Computed values

CsAsO$_3$ [Pbcm] was studied in r2SCAN meta-GGA, where its volume of the conventional unit cell (20 atoms) equals 385.6 Å³ and its volume per atom equals 19.28 Å³. Within GGA-PBEsol, PbHg3Se3Te [Pmm2] is found to have a conventional cell volume of 261.7 Å³ and a number of formula units Z of 1.